Calculated properties

At the r2SCAN level, CsK2Tl3F6 [C2/m] shows a field gradient Vzz (Cs) of -9.75 ×10²¹ V/m², a field gradient's asymmetry (Cs) of 0.85, a quadrupole coupling size (Cs) of 0.809 MHz, a highest NQR line (Cs) of 0.160 MHz, a field gradient Vzz (K) of -1.57 ×10²¹ V/m² and a field gradient's asymmetry (K) of 0.38.

At the r2SCAN level, B1 Pt6 Y2 Zn1 [R-3m, No. 166] shows a field gradient Vzz (B) of -0.34 ×10²¹ V/m², a field gradient's asymmetry (B) of 0.00, a quadrupole coupling size (B) of 0.334 MHz and a highest NQR line (B) of 0.167 MHz.

According to r2SCAN, Ag2 Gd2 S3 Se1 [Cm, No. 8] has a field gradient Vzz (Ag) of 6.40 ×10²¹ V/m², a field gradient's asymmetry (Ag) of 0.08, a field gradient Vzz (Se) of 8.92 ×10²¹ V/m² and a field gradient's asymmetry (Se) of 0.69.

According to r2SCAN+rVV10, Rb2SrPbCl6 [P21/c] has a field gradient Vzz (Rb) of -1.87 ×10²¹ V/m², a field gradient's asymmetry (Rb) of 0.46, a quadrupole coupling size (Rb) of 6.04 MHz, a highest NQR line (Rb) of 3.13 MHz, a field gradient Vzz (Sr) of 0.72 ×10²¹ V/m² and a field gradient's asymmetry (Sr) of 0.75.

According to r2SCAN, SrMgIn3 [I-4m2] has a field gradient Vzz (Sr) of 2.30 ×10²¹ V/m², a field gradient's asymmetry (Sr) of 0.00, a quadrupole coupling size (Sr) of 17.0 MHz, a highest NQR line (Sr) of 2.83 MHz, a field gradient Vzz (Mg) of -1.12 ×10²¹ V/m² and a field gradient's asymmetry (Mg) of 0.00.

At the r2SCAN level, Y2Ni3AgSi4 [P-4m2] shows a field gradient Vzz (Y) of 3.05 ×10²¹ V/m², a field gradient's asymmetry (Y) of 0.26, a field gradient Vzz (Ag) of -0.77 ×10²¹ V/m² and a field gradient's asymmetry (Ag) of 0.00.

At the r2SCAN level, Y4RhIn [F-43m] shows a field gradient Vzz (Rh) of 10.6 ×10²¹ V/m², a field gradient's asymmetry (Rh) of 0.00, a field gradient Vzz (In) of 11.0 ×10²¹ V/m², a field gradient's asymmetry (In) of 0.00, a quadrupole coupling size (In) of 205 MHz and a highest NQR line (In) of 34.2 MHz.

According to r2SCAN+rVV10, CrPSe3 [Pnma] has a field gradient Vzz (Cr) of 0.85 ×10²¹ V/m², a field gradient's asymmetry (Cr) of 0.56, a quadrupole coupling size (Cr) of 3.08 MHz, a highest NQR line (Cr) of 1.62 MHz, a field gradient Vzz (P) of -8.39 ×10²¹ V/m² and a field gradient's asymmetry (P) of 0.10.